[r2SCAN+rVV10 with HSE06 band edges] γ-Li3PO4(110)/tetragonal tin dioxide (101) heterointerface: VBO (Li3PO4 − SnO2) = -0.0965 eV, CBO (Li3PO4 − SnO2) = 5.01 eV
[r2SCAN+rVV10 with HSE06 band edges] cubic strontium titanate (110)/orthorhombic bismuth metasilicate (110) heterointerface: VBO (SrTiO3 − Bi2SiO5) = -0.177 eV, CBO (SrTiO3 − Bi2SiO5) = -0.579 eV
[r2SCAN+rVV10 with HSE06 band edges] rhombohedral cadmium chloride (0001)/tetragonal bismuth oxytelluride (101) heterointerface: VBO (CdCl2 − Bi2O2Te) = -4.58 eV
[r2SCAN+rVV10 with HSE06 band edges] tetragonal germanium dioxide (100)/silica(110) [I-42d] heterointerface: VBO (GeO2 − SiO2) = 0.48 eV, CBO (GeO2 − SiO2) = -3.60 eV
[r2SCAN+rVV10 with HSE06 band edges] trigonal BaMg2As2(10-11)/orthorhombic Ba2PdF6(111) heterointerface: VBO (BaMg2As2 − Ba2PdF6) = 2.84 eV, CBO (BaMg2As2 − Ba2PdF6) = 0.393 eV
[r2SCAN+rVV10 with HSE06 band edges] hafnium oxide (010) [Pbca]/tetragonal SrCu2O2(100) heterointerface: VBO (HfO2 − SrCu2O2) = -1.60 eV, CBO (HfO2 − SrCu2O2) = 1.32 eV
[r2SCAN+rVV10 with HSE06 band edges] cubic strontium oxide (100)/rock-salt terbium nitride (100) heterointerface, lattice match 2 (remark: 4f levels left out): VBO (SrO − TbN) = -1.68 eV, CBO (SrO − TbN) = 2.36 eV
[r2SCAN+rVV10 with HSE06 band edges] Fd-3m MgAl2O4(110) on P42/mnm SnO2(100): VBO (MgAl2O4 − SnO2) = 0.68 eV, CBO (MgAl2O4 − SnO2) = 5.10 eV
[r2SCAN+rVV10 with HSE06 band edges] cubic sodium bromide (110)/monoclinic barium bismuthate (10-1) heterointerface: VBO (NaBr − BaBiO3) = -2.35 eV, CBO (NaBr − BaBiO3) = 2.40 eV
[r2SCAN+rVV10 with HSE06 band edges] rhombohedral neodymium aluminate (11-20)/ferroelectric orthorhombic hafnium oxide (110) heterointerface (remark: 4f levels left out): VBO (NdAlO3 − HfO2) = 0.95 eV, CBO (NdAlO3 − HfO2) = 0.59 eV
[r2SCAN+rVV10 with HSE06 band edges] Pbca HfO2(010) on I4/mmm Ba4Sb2O(001): VBO (HfO2 − Ba4Sb2O) = -4.21 eV, CBO (HfO2 − Ba4Sb2O) = 0.842 eV
[r2SCAN+rVV10 with HSE06 band edges] trigonal BaMg2Bi2(10-11)/tetragonal Zr3GeO8(103) heterointerface: VBO (BaMg2Bi2 − Zr3GeO8) = 3.99 eV, CBO (BaMg2Bi2 − Zr3GeO8) = -1.15 eV
[HSE06 hybrid DFT] I-42d ZnSnP2(110) on F-43m SiGe(110) (remark: not checked against measurements): VBO (ZnSnP2 − SiGe) = -0.64 eV
[r2SCAN+rVV10 with HSE06 band edges] rhombohedral IGZO(11-20)/rhombohedral alumina(01-12) heterointerface: VBO (InGaZnO4 − Al2O3) = 0.813 eV, CBO (InGaZnO4 − Al2O3) = -4.40 eV; vs experiment: the interface of InGaZnO4 with Al2O3: valence band offset = 0.95 eV (InGaZnO4's edge is the higher, film), conduction band offset = 2.35 eV (Al2O3's edge is the higher, film)
[r2SCAN+rVV10 with HSE06 band edges] tetragonal calcium molybdate (101)/orthorhombic OsAs2(001) heterointerface: VBO (CaMoO4 − OsAs2) = -3.36 eV, CBO (CaMoO4 − OsAs2) = 0.20 eV
[r2SCAN+rVV10 with HSE06 band edges] tetragonal silver indium selenide (101)/tetragonal tin dioxide (110) heterointerface: VBO (AgInSe2 − SnO2) = 2.83 eV, CBO (AgInSe2 − SnO2) = 0.862 eV